Ba2HfRuO6 in P4/mmm was studied in SevenNet-0 (machine-learned potential) (remark: not the ground state), where its volume of the unit cell (Z = 1) equals 141.9 Å³ and its volume per atom equals 14.19 Å³.
Pt3TeS3Se2 in Cm was studied in DFT (LDA), where its volume of the unit cell equals 337.1 Å³, its number of formula units Z equals 2 and its volume per atom equals 18.73 Å³.
Within DFT (r2SCAN), Pd3Al2 in I4/mmm is found to have a volume of the unit cell of 143.0 Å³ and a number of atoms in the cell of 10.
Within DFT (r2SCAN), Mg3Zn in P63/mmc is found to have a volume of the unit cell of 156.1 Å³ and a number of formula units Z of 2.
Within HISS, Sn4SSe2Te in Cmmm is found to have a volume of the unit cell of 440.0 Å³ and a number of atoms in the cell of 16.
VWC2 in Imm2 was studied in DFT (PBEsol), where its volume of the unit cell equals 77.75 Å³ and its number of formula units Z equals 2.
ScGaO3 in R3c was studied in DFT (PBEsol), where its volume of the unit cell (hexagonal axes) equals 318.6 Å³ and its number of atoms in the cell equals 30.
Within DFT (r2SCAN), Sc3BC3 in P4/mmm is found to have a volume of the unit cell (7 atoms) of 86.27 Å³ and a volume per atom of 12.32 Å³.
Within DFT (r2SCAN), Fe3CoB3 in I41/amd is found to have a volume of the unit cell (56 atoms) of 482.2 Å³ and a volume per atom of 8.610 Å³.
Within rev-vdW-DF2, GaAlSb2 in P63mc is found to have a volume of the unit cell of 224.5 Å³ and a number of formula units Z of 2.
FrYbCl3 in Pm-3m was studied in r2SCAN+rVV10, where its volume of the unit cell (5 atoms) equals 156.0 Å³.
Within DFT (r2SCAN), CdLa3Y2 in P4/mmm is found to have a volume of the unit cell of 204.4 Å³ and a number of formula units Z of 1.
Within DFT (r2SCAN), ScNi3Ga2 in P63/mmc is found to have a volume of the unit cell of 160.8 Å³, a number of formula units Z of 2 and a volume per atom of 13.40 Å³.
Within DFT (r2SCAN), La2Pd4GaSn3 in P-4m2 is found to have a volume of the unit cell of 220.1 Å³ and a number of atoms in the cell of 10.
Within DFT (r2SCAN), Cd2ZnS3 in C2 is found to have a volume of the unit cell (Z = 4) of 558.2 Å³.
Within DFT (r2SCAN), niobium(IV) sulfide in P42/mnm is found to have a volume of the unit cell of 122.5 Å³, a number of formula units Z of 2 and a volume per atom of 20.42 Å³.